Simulation summary

At the r²SCAN level, V2Sc3Si3 in P6_3/mcm shows an elastic stiffness constant C11 of 249 GPa, an elastic stiffness constant C12 of 75.4 GPa, an elastic stiffness constant C13 of 14.5 GPa, an elastic stiffness constant C33 of 214 GPa and an elastic stiffness constant C44 of 79.7 GPa. According to r²SCAN, AlGaZnSe4 in I-4 has an elastic stiffness constant C16 of -0.1 GPa. At the r2SCAN+rVV10 and r2SCAN level, Al2TeSe2 in I4_1md shows an elastic stiffness constant C11 of 65.3 GPa, an elastic stiffness constant C12 of 12.2 GPa, an elastic stiffness constant C13 of 13.7 GPa, an elastic stiffness constant C33 of 47.8 GPa, an elastic stiffness constant C44 of 21.9 GPa and an elastic stiffness constant C66 of 13.4 GPa. At the r²SCAN level, Mn3Sn2 in R-3m shows an elastic stiffness constant C11 of 113 GPa, an elastic stiffness constant C12 of 16.9 GPa, an elastic stiffness constant C13 of 16.8 GPa, an elastic stiffness constant C33 of 103 GPa, an elastic stiffness constant C44 of 45.5 GPa and an elastic stiffness constant C14 of -6.3 GPa. According to r²SCAN, AlCaSiO4F in C2/c has an elastic stiffness constant C11 of 250 GPa, an elastic stiffness constant C12 of 84.1 GPa, an elastic stiffness constant C13 of 71.8 GPa, an elastic stiffness constant C22 of 355 GPa, an elastic stiffness constant C23 of 82.2 GPa and an elastic stiffness constant C33 of 230 GPa. At the r²SCAN level, Tm5Pd2In4 in Pbam shows an elastic stiffness constant C44 of 44.5 GPa, an elastic stiffness constant C55 of 54.1 GPa and an elastic stiffness constant C66 of 44.0 GPa. According to r2SCAN+rVV10 and r2SCAN, KSe3 in C2 has an elastic stiffness constant C44 of 3.3 GPa, an elastic stiffness constant C55 of 8.1 GPa, an elastic stiffness constant C66 of 2.9 GPa, an elastic stiffness constant C15 of -8.0 GPa, an elastic stiffness constant C25 of -1.4 GPa and an elastic stiffness constant C35 of -3.4 GPa. At the r2SCAN+U level, MgAlCrO4 in Imma shows an elastic stiffness constant C44 of 127 GPa, an elastic stiffness constant C55 of 132 GPa and an elastic stiffness constant C66 of 57.3 GPa. According to r2SCAN+rVV10, La3GeS2 in Immm has an elastic stiffness constant C44 of 27.1 GPa, an elastic stiffness constant C55 of 77.5 GPa and an elastic stiffness constant C66 of 31.1 GPa. According to r²SCAN, Mo3Tb2Si4 in P2_1/c has an elastic stiffness constant C11 of 290 GPa, an elastic stiffness constant C12 of 111 GPa, an elastic stiffness constant C13 of 93.9 GPa, an elastic stiffness constant C22 of 286 GPa, an elastic stiffness constant C23 of 88.2 GPa and an elastic stiffness constant C33 of 317 GPa. At the r²SCAN level, AuAgBa2 in P2_1/m shows an elastic stiffness constant C44 of 14.8 GPa, an elastic stiffness constant C55 of 12.8 GPa, an elastic stiffness constant C66 of 14.7 GPa, an elastic stiffness constant C15 of -1.1 GPa, an elastic stiffness constant C25 of 0.6 GPa and an elastic stiffness constant C35 of 1.4 GPa. At the r²SCAN level, Ta3Ir in Pm-3n shows an elastic stiffness constant C11 of 525 GPa, an elastic stiffness constant C12 of 127 GPa and an elastic stiffness constant C44 of 105 GPa. At the r²SCAN level, Ni2Si in Cmcm shows an elastic stiffness constant C11 of 291 GPa, an elastic stiffness constant C12 of 180 GPa, an elastic stiffness constant C13 of 194 GPa, an elastic stiffness constant C22 of 306 GPa, an elastic stiffness constant C23 of 170 GPa and an elastic stiffness constant C33 of 312 GPa. At the r²SCAN level, SnFe3Ti2 in P6_3/mmc shows an elastic stiffness constant C11 of 249 GPa, an elastic stiffness constant C12 of 76.6 GPa, an elastic stiffness constant C13 of 65.1 GPa, an elastic stiffness constant C33 of 209 GPa and an elastic stiffness constant C44 of 43.1 GPa. At the r²SCAN level, In3Ir2Ca2Ge in Cm shows an elastic stiffness constant C46 of 3.5 GPa. According to r²SCAN, Sn3In4O12 in P1 has an elastic stiffness constant C11 of 271 GPa, an elastic stiffness constant C12 of 153 GPa, an elastic stiffness constant C13 of 149 GPa, an elastic stiffness constant C22 of 259 GPa, an elastic stiffness constant C23 of 126 GPa and an elastic stiffness constant C33 of 251 GPa. At the r²SCAN level, PtIrSr in Imma shows an elastic stiffness constant C11 of 239 GPa, an elastic stiffness constant C12 of 101 GPa, an elastic stiffness constant C13 of 127 GPa, an elastic stiffness constant C22 of 228 GPa, an elastic stiffness constant C23 of 96.0 GPa and an elastic stiffness constant C33 of 214 GPa. According to r²SCAN, Au2Pd5Cr in I4/mmm has an elastic stiffness constant C11 of 250 GPa, an elastic stiffness constant C12 of 103 GPa, an elastic stiffness constant C13 of 153 GPa, an elastic stiffness constant C33 of 206 GPa, an elastic stiffness constant C44 of 75.8 GPa and an elastic stiffness constant C66 of 35.5 GPa. According to r2SCAN+rVV10, LuO2H2Cl in P2_1/m has an elastic stiffness constant C11 of 126 GPa, an elastic stiffness constant C12 of 50.2 GPa, an elastic stiffness constant C13 of 22.2 GPa, an elastic stiffness constant C22 of 168 GPa, an elastic stiffness constant C23 of 40.2 GPa and an elastic stiffness constant C33 of 99.4 GPa. At the r2SCAN+rVV10 level, ScK2P2S7 in P-1 shows an elastic stiffness constant C24 of 0.1 GPa, an elastic stiffness constant C25 of -2.1 GPa, an elastic stiffness constant C26 of -0.9 GPa, an elastic stiffness constant C34 of 3.9 GPa, an elastic stiffness constant C35 of -0.4 GPa and an elastic stiffness constant C36 of 0.0 GPa. According to r2SCAN+rVV10, V3NbSe2S6 in Pmm2 has an elastic stiffness constant C11 of 168 GPa, an elastic stiffness constant C12 of 8.2 GPa, an elastic stiffness constant C13 of 52.9 GPa, an elastic stiffness constant C22 of 43.2 GPa, an elastic stiffness constant C23 of 9.9 GPa and an elastic stiffness constant C33 of 168 GPa. According to r²SCAN, ZnNa2Si3O8 in P2_1 has an elastic stiffness constant C46 of -10.8 GPa. At the r2SCAN+U level, NiSeO2 in P1 shows an elastic stiffness constant C44 of 28.5 GPa, an elastic stiffness constant C55 of 13.1 GPa, an elastic stiffness constant C66 of 17.3 GPa, an elastic stiffness constant C14 of -8.3 GPa, an elastic stiffness constant C15 of -1.0 GPa and an elastic stiffness constant C16 of -3.0 GPa. According to r²SCAN, double perovskite OsInSr2O6 has an elastic stiffness constant C11 of 246 GPa, an elastic stiffness constant C12 of 131 GPa, an elastic stiffness constant C13 of 123 GPa, an elastic stiffness constant C22 of 243 GPa, an elastic stiffness constant C23 of 103 GPa and an elastic stiffness constant C33 of 269 GPa. At the r²SCAN level, RhCo5Mo2 in Amm2 shows an elastic stiffness constant C11 of 427 GPa, an elastic stiffness constant C12 of 129 GPa, an elastic stiffness constant C13 of 121 GPa, an elastic stiffness constant C22 of 370 GPa, an elastic stiffness constant C23 of 184 GPa and an elastic stiffness constant C33 of 437 GPa. According to r2SCAN+U, V2O3F2 in P-1 has an elastic stiffness constant C11 of 149 GPa, an elastic stiffness constant C12 of 57.4 GPa, an elastic stiffness constant C13 of 39.4 GPa, an elastic stiffness constant C22 of 168 GPa, an elastic stiffness constant C23 of 31.7 GPa and an elastic stiffness constant C33 of 245 GPa. At the r²SCAN level, BaLaZn4 in P6/mmm shows an elastic stiffness constant C11 of 66.8 GPa, an elastic stiffness constant C12 of 45.7 GPa, an elastic stiffness constant C13 of 21.2 GPa, an elastic stiffness constant C33 of 56.8 GPa and an elastic stiffness constant C44 of 3.8 GPa. At the r²SCAN level, hexagonal Gd2O2S shows an elastic stiffness constant C11 of 203 GPa, an elastic stiffness constant C12 of 88.4 GPa, an elastic stiffness constant C13 of 77.3 GPa, an elastic stiffness constant C33 of 197 GPa, an elastic stiffness constant C44 of 77.1 GPa and an elastic stiffness constant C14 of 2.7 GPa. According to r2SCAN+U, V2TaMgO6 in P1 has an elastic stiffness constant C45 of -2.4 GPa, an elastic stiffness constant C46 of -5.3 GPa and an elastic stiffness constant C56 of 0.6 GPa. According to r²SCAN, MnTi3C2As2 in P3m1 has an elastic stiffness constant C11 of 256 GPa, an elastic stiffness constant C12 of 115 GPa, an elastic stiffness constant C13 of 119 GPa, an elastic stiffness constant C33 of 296 GPa, an elastic stiffness constant C44 of 154 GPa and an elastic stiffness constant C14 of 4.8 GPa. According to r²SCAN, AgPdC2O6 in P-1 has an elastic stiffness constant C24 of 1.2 GPa, an elastic stiffness constant C25 of 3.8 GPa, an elastic stiffness constant C26 of -3.5 GPa, an elastic stiffness constant C34 of -5.3 GPa, an elastic stiffness constant C35 of 3.4 GPa and an elastic stiffness constant C36 of -3.3 GPa. At the r²SCAN level, BiZr3N in Cmcm shows an elastic stiffness constant C11 of 191 GPa, an elastic stiffness constant C12 of 97.4 GPa, an elastic stiffness constant C13 of 117 GPa, an elastic stiffness constant C22 of 135 GPa, an elastic stiffness constant C23 of 124 GPa and an elastic stiffness constant C33 of 240 GPa.